Computed values

orthorhombic Nb4W (Fmmm) | anisotropic Eliashberg theory in PBEsol | superconducting transition temperature from anisotropic Eliashberg theory: 7.7 K
tetragonal NaMgBi (P4/nmm) | HSEsol | magnetization M: 0.00 μB/atom
Rh2CdSn (Fm-3m) | r²SCAN | magnetization M: 0.00 μB/atom
KScO2 (R-3m) | HSE06 | magnetization M: 0.00 μB/atom
rhombohedral CuPF4 (R-3m) | r²SCAN | mass per unit volume: 3.929 g/cm³ | average distance from each atom to its closest neighbor: 1.872 Å | lattice parameter a: 4.012 Å | unit-cell parameter c: 15.51 Å | average P-site bond length (8 nearest neighbors): 2.242 Å
monoclinic Sn4S5Se3 (Cm), -0.8% biaxial strain parallel to (001) | GGA-PBEsol | d_max from Sn to its first coordination shell: 2.697 Å | strain perpendicular to the (001) plane: 0.344 %
hexagonal PaPtP (P-6m2), element: H | r²SCAN | average binding energy of interstitial H: -0.12 eV per atom | volume increase of the H-filled structure relative to the unfilled host: 4.7 %
rhombohedral V6Au4Al2C3 (R-3m) | r²SCAN | mass per unit volume: 9.96 g/cm³ | cohesion energy: 5.22 eV per atom | density of states at the Fermi level: 0.548 per eV per atom
beta-NaN3, input structure in space group R-3m | PET-OMat-S (machine-learned potential) | wavenumber of the lowest-lying optical phonon at the Brillouin zone centre (negative if imaginary): 120.3 cm^-1
claudetite (As2O3) | the Bethe-Salpeter equation (on r2SCAN's bands, from G0W0's gap) | theoretical E_opt (lowest bright exciton, QP gap from G0W0): 5.44 eV
VIr (Pmma) | GGA-PBE | highest magnetic moment on any atom: 0.34 Bohr magnetons | volume magnetization μ_0M: 0.16 T | abs((N_↑ − N_↓)/(N_↑ + N_↓)) at E_F: 13 % | energy by which FM order is favored over the best competing order: 0.0 meV per magnetic atom
trigonal Nb2SeS3 (P-3m1) | GGA-PBEsol | magnetization M: 0.00 μB/atom
Si–CH2–Si dimer with HO on the left and OH on the right at −1% applied strain | VASP (PBE, half hole) | O 1s binding energy shift: -1.13 eV
LiBaSn3 (I4mm) | phonons alone in r2SCAN, at 300 K | electron MFP at room temperature from r²SCAN: 7.3 nm
Li3RhH4 (Cmcm) | r²SCAN | magnetization M: 0.00 μB/atom
trigonal LiGeBO3 (P-3) | HSE06 | magnetization M: 0.00 μB/atom